Simulation summary

Q: What does r2SCAN give for Y₃RhIr₂Zn₂In (Amm2, orthorhombic)?
A: The density of states at the Fermi energy is 0.59 per eV per atom.

Task: estimate the r2SCAN result for CoPd₄Ag (P4/mmm, tetragonal).
Answer: density of states at the Fermi energy 0.76 per eV per atom

Task: estimate the r2SCAN result for Y₃Pd₂Zn₇ (R3̄m, rhombohedral).
Answer: density of states at the Fermi energy 0.55 per eV per atom

Q: What does r2SCAN give for CoNiRhPt (I4̄m2, tetragonal)?
A: The density of states at the Fermi energy is 0.69 per eV per atom.

Q: What does r2SCAN give for Y₃Zn₉Ge₂ (Immm, orthorhombic)?
A: The density of states at the Fermi energy is 0.29 per eV per atom.

Q: What does r2SCAN+rVV10 give for K₄U₃TiS₈ (R3̄m, rhombohedral)?
A: The density of states at the Fermi energy is 0.20 per eV per atom.

Task: estimate the r2SCAN result for Rh₆GeB₃ (P2₁/m, monoclinic).
Answer: density of states at the Fermi energy 0.61 per eV per atom

Q: What does r2SCAN give for PdPtAg₄ (Pmmm, orthorhombic)?
A: The density of states at the Fermi energy is 0.27 per eV per atom.